Simulation summary

Q: What does r2SCAN+SOC give for MoCo2Pt in I-4m2?
A: The μ_orb of Mo (spins ∥ c) is 0.004 μ_B and the Mo orbital moment for magnetization along the a axis is -0.008 μ_B.

Q: What does r2SCAN+SOC give for tetragonal Co2FeMn in P4/mmm?
A: The μ_orb of Co (spins ∥ c) is 0.054 μ_B and the Co orbital moment for magnetization along the a axis is 0.054 μ_B.

Task: estimate the r2SCAN+SOC result for Ni2IrPt in P4/mmm.
Answer: μ_orb of Ni (spins ∥ c) 0.039 μ_B

Task: estimate the r2SCAN+SOC result for monoclinic Hf2CrMg3N6 in C2/m.
Answer: m_orb(Cr) for M ∥ b -0.025 μ_B